DFT (r2SCAN) run on Ge3Si5 (space group #160) finished: conventional cell volume (hexagonal axes) = 505.3 Å³, number of formula units Z = 3, volume per atom = 21.05 Å³
r2SCAN+rVV10 run on Li5MgSbSe2 (space group #44) finished: unit cell volume (Z = 2) = 363.2 Å³